Simulation summary

YCoGa (Pnma), compare: mixture by RPBE against the same mixture → energy in RPBE above the mixture of its competing phases -21 meV per atom
tetragonal ordered Hg0.5Cd0.5S (No. 115) by HSE06 + SOC → undoped Seebeck coefficient (900 K) -438 μV/K
triclinic Ag1 Ga1 S5 Zn3 (No. 1), p-type transport by HSE06 + SOC → Seebeck coefficient at 300 K (doping 1e+18 per cm³) 565 μV/K, Seebeck coefficient at 300 K (doping 1e+19 per cm³) 369 μV/K, Seebeck coefficient at 300 K (doping 1e+20 per cm³) 192 μV/K, Seebeck coefficient at 300 K (doping 1e+21 per cm³) 70 μV/K
rhombohedral Pd1 S2 Ti1 (No. 166) by DFT (r2SCAN) (remark: metallic, and in good metals electrons carry most of the heat) → bulk over shear modulus 3.06, longitudinal sound speed 5.14 km/s, transverse sound speed 2.45 km/s, mean sound speed 2.76 km/s, Debye temperature 312 K, minimum lattice thermal conductivity 0.81 W/(m K)